PbCd2SnSe4 in Pmm2 was studied in r2SCAN, where its energy relative to the ordered Pmmm structure equals -23.90 meV per atom.